Calculated properties

TiCeGe (#139) / DFT (r2SCAN) / magnitude of CQ(Ge) 2.09 MHz / maximum germanium nuclear quadrupole resonance (NQR) frequency 0.348 MHz
AlPd8Ge2 (#12) / DFT (r2SCAN) / magnitude of CQ(Ge) 12.8 MHz / maximum germanium nuclear quadrupole resonance (NQR) frequency 1.96 MHz
Na3BaSr2As2P (Amm2) / r2SCAN+rVV10 / magnitude of CQ(Sr) 38.6 MHz / maximum strontium nuclear quadrupole resonance (NQR) frequency 6.43 MHz / As-site Vzz 2.38 ×10²¹ V/m² / (Vxx − Vyy)/Vzz at the As site 0.93 / magnitude of CQ(As) 17.9 MHz / maximum arsenic nuclear quadrupole resonance (NQR) frequency 10.2 MHz
NpBiSrO6 (#163) / DFT (r2SCAN) / magnitude of CQ(Bi) 25.1 MHz / maximum bismuth nuclear quadrupole resonance (NQR) frequency 4.18 MHz / Np-site Vzz 24.4 ×10²¹ V/m² / (Vxx − Vyy)/Vzz at the Np site 0.00 / O-site Vzz 3.33 ×10²¹ V/m² / (Vxx − Vyy)/Vzz at the O site 0.83
InGdBr6 (#5) / r2SCAN+rVV10 / magnitude of CQ(In) 16.1 MHz / maximum indium nuclear quadrupole resonance (NQR) frequency 2.65 MHz
LaMg2Zn2Ga2 (R-3m) / DFT (r2SCAN) / magnitude of CQ(Mg) 1.34 MHz / maximum magnesium nuclear quadrupole resonance (NQR) frequency 0.401 MHz / Zn-site Vzz 6.73 ×10²¹ V/m² / (Vxx − Vyy)/Vzz at the Zn site 0.00 / magnitude of CQ(Zn) 19.8 MHz / maximum zinc nuclear quadrupole resonance (NQR) frequency 5.95 MHz
HgK2Br2Cl2 (#55) / r2SCAN+rVV10 / magnitude of CQ(Br) 102 MHz / maximum bromine nuclear quadrupole resonance (NQR) frequency 52.6 MHz / Cl-site Vzz 11.0 ×10²¹ V/m² / (Vxx − Vyy)/Vzz at the Cl site 0.06 / magnitude of CQ(Cl) 21.8 MHz / maximum chlorine nuclear quadrupole resonance (NQR) frequency 10.9 MHz
RuTiFeO6 (#163) / r2SCAN+U / magnitude of CQ(O) 3.99 MHz / maximum oxygen nuclear quadrupole resonance (NQR) frequency 1.10 MHz
ZrTaMn4 (R3m) / DFT (r2SCAN) / magnitude of CQ(Ta) 366 MHz / maximum tantalum nuclear quadrupole resonance (NQR) frequency 78.4 MHz
SrZnGe (P63/mmc) / DFT (r2SCAN) / magnitude of CQ(Ge) 6.40 MHz / maximum germanium nuclear quadrupole resonance (NQR) frequency 1.07 MHz
ZnAu2Cu4 (#139) / DFT (r2SCAN) / magnitude of CQ(Zn) 6.96 MHz / maximum zinc nuclear quadrupole resonance (NQR) frequency 2.09 MHz
Nb4C2PS (#187) / DFT (r2SCAN) / magnitude of CQ(S) 5.66 MHz / maximum sulfur nuclear quadrupole resonance (NQR) frequency 2.83 MHz
Zn2Zr2C (#166) / DFT (r2SCAN) / magnitude of CQ(Zn) 10.5 MHz / maximum zinc nuclear quadrupole resonance (NQR) frequency 3.15 MHz / C-site Vzz 0.43 ×10²¹ V/m² / (Vxx − Vyy)/Vzz at the C site 0.00
CuAu-type copper indium telluride / r2SCAN+rVV10 / magnitude of CQ(In) 27.7 MHz / maximum indium nuclear quadrupole resonance (NQR) frequency 4.61 MHz / Te-site Vzz -24.7 ×10²¹ V/m² / (Vxx − Vyy)/Vzz at the Te site 0.50
SrLa2SnN (P4/mmm) / r2SCAN+rVV10 / magnitude of CQ(N) 0.992 MHz / maximum nitrogen nuclear quadrupole resonance (NQR) frequency 0.744 MHz
InRb2CsCl6 (#14) / r2SCAN+rVV10 / magnitude of CQ(Rb) 9.97 MHz / maximum rubidium nuclear quadrupole resonance (NQR) frequency 5.19 MHz / In-site Vzz 2.10 ×10²¹ V/m² / (Vxx − Vyy)/Vzz at the In site 0.92 / magnitude of CQ(In) 39.2 MHz / maximum indium nuclear quadrupole resonance (NQR) frequency 6.07 MHz
Cr2NiIr9 (P4/mmm) / DFT (r2SCAN) / magnitude of CQ(Ni) 2.18 MHz / maximum nickel nuclear quadrupole resonance (NQR) frequency 1.09 MHz
CoMoTa (#46) / DFT (r2SCAN) / magnitude of CQ(Mo) 1.07 MHz / maximum molybdenum nuclear quadrupole resonance (NQR) frequency 0.298 MHz / Co-site Vzz 1.49 ×10²¹ V/m² / (Vxx − Vyy)/Vzz at the Co site 0.36 / magnitude of CQ(Co) 15.1 MHz / maximum cobalt nuclear quadrupole resonance (NQR) frequency 3.20 MHz
Rh3CoV2 (#65) / DFT (r2SCAN) / magnitude of CQ(Co) 29.1 MHz / maximum cobalt nuclear quadrupole resonance (NQR) frequency 6.07 MHz
BeEuRbF6 (#11) / DFT (r2SCAN) / magnitude of CQ(Be) 0.082 MHz / maximum beryllium nuclear quadrupole resonance (NQR) frequency 0.046 MHz
Pd2ZrSc (#63) / DFT (r2SCAN) / magnitude of CQ(Zr) 5.60 MHz / maximum zirconium nuclear quadrupole resonance (NQR) frequency 1.58 MHz
Y2GaSb (Cmcm) / r2SCAN+rVV10 / magnitude of CQ(Sb) 22.8 MHz / maximum antimony nuclear quadrupole resonance (NQR) frequency 6.75 MHz
MnLiNa2Cl6 (#1) / r2SCAN+U / magnitude of CQ(Mn) 22.2 MHz / maximum manganese nuclear quadrupole resonance (NQR) frequency 6.65 MHz
BaMoTeO5F2 (P21/c) / DFT (r2SCAN) / magnitude of CQ(Mo) 2.53 MHz / maximum molybdenum nuclear quadrupole resonance (NQR) frequency 0.710 MHz / Te-site Vzz -48.3 ×10²¹ V/m² / (Vxx − Vyy)/Vzz at the Te site 0.13
calcium bromide chloride (CaBrCl) (#156) / r2SCAN+rVV10 / magnitude of CQ(Br) 7.64 MHz / maximum bromine nuclear quadrupole resonance (NQR) frequency 3.82 MHz / Cl-site Vzz -2.44 ×10²¹ V/m² / (Vxx − Vyy)/Vzz at the Cl site 0.00 / magnitude of CQ(Cl) 4.82 MHz / maximum chlorine nuclear quadrupole resonance (NQR) frequency 2.41 MHz
Rb3MnSc2Se6 (C2/m) / r2SCAN+rVV10 / magnitude of CQ(Sc) 10.2 MHz / maximum scandium nuclear quadrupole resonance (NQR) frequency 2.18 MHz
GaZnCuF6 (#163) / DFT (r2SCAN) / magnitude of CQ(Zn) 6.85 MHz / maximum zinc nuclear quadrupole resonance (NQR) frequency 2.05 MHz / Ga-site Vzz 1.62 ×10²¹ V/m² / (Vxx − Vyy)/Vzz at the Ga site 0.00 / magnitude of CQ(Ga) 6.70 MHz / maximum gallium nuclear quadrupole resonance (NQR) frequency 3.35 MHz
Rh4CaNaGe4 (#123) / DFT (r2SCAN) / magnitude of CQ(Ca) 2.31 MHz / maximum calcium nuclear quadrupole resonance (NQR) frequency 0.496 MHz / Rh-site Vzz 1.40 ×10²¹ V/m² / (Vxx − Vyy)/Vzz at the Rh site 0.01
VSnKCl6 (#149) / r2SCAN+U+rVV10 / magnitude of CQ(Cl) 16.0 MHz / maximum chlorine nuclear quadrupole resonance (NQR) frequency 8.67 MHz
Pt2SrBa2 (#12) / DFT (r2SCAN) / magnitude of CQ(Sr) 77.4 MHz / maximum strontium nuclear quadrupole resonance (NQR) frequency 12.9 MHz
NbMnSr2O6 (#87) / r2SCAN+U / magnitude of CQ(Mn) 27.2 MHz / maximum manganese nuclear quadrupole resonance (NQR) frequency 8.16 MHz / Nb-site Vzz -5.82 ×10²¹ V/m² / (Vxx − Vyy)/Vzz at the Nb site 0.01 / magnitude of CQ(Nb) 45.0 MHz / maximum niobium nuclear quadrupole resonance (NQR) frequency 7.50 MHz
Al2Fe2LaB (#123) / DFT (r2SCAN) / magnitude of CQ(B) 1.34 MHz / maximum boron nuclear quadrupole resonance (NQR) frequency 0.673 MHz